DFT results

Zn3As2O6 (space group Pbam, orthorhombic)
functional: r²SCAN
isochoric heat capacity (50 K): 52 J/(mol K)
isochoric heat capacity (100 K): 109 J/(mol K)
isochoric heat capacity (200 K): 176 J/(mol K)
isochoric heat capacity (298 K): 213 J/(mol K)
isochoric heat capacity (600 K): 254 J/(mol K)
isochoric heat capacity (1000 K): 267 J/(mol K)